First-principles data

1. HfGeS4 (C2/m): r2SCAN+rVV10 total spin moment per formula unit 0.00 μB
2. Mg2SiO4 (Cmc21, #36): r2SCAN0 total spin moment per formula unit 0.00 μB
3. Be2CuPt (P4/mmm, #123): r2SCAN total spin moment per formula unit 0.00 μB
4. τ-AlMn (P4/mmm, #123): r2SCAN-L (remark: other calculations of this phase find no net moment) total spin moment per formula unit 2.41 μB
5. MnNaRbS3 (P-1, #2): r2SCAN+rVV10 total spin moment per formula unit 3.0 μB
6. VCs2Ge3O9 (P63/m, #176): r2SCAN total spin moment per formula unit 0.01 μB
7. YAsO3 (Pnma): HSE06 total spin moment per formula unit 0.00 μB
8. TiGa3InSb5 (R3m, #160): TASK (remark: another spin order may be lower) total spin moment per formula unit 1.01 μB